DFT-r2SCAN predicts that PdNiSi (P4/nmm) has a magnetic moment per formula unit of 0.00 μB.
DFT-r2SCAN predicts that PtBaO3 (Pnma) has a magnetic moment per formula unit of 0.00 μB.
OFR2 gives Ni4AuSr (P-6m2) (remark: another spin order may be lower) a magnetic moment per formula unit of 1.78 μB.
rev-vdW-DF2 gives Fe3Pt4Co (I4/mmm) (remark: not the ground state; doubtful: the run may have ended in a false, metastable or unconverged electronic or spin state) a magnetic moment per formula unit of 6.51 μB.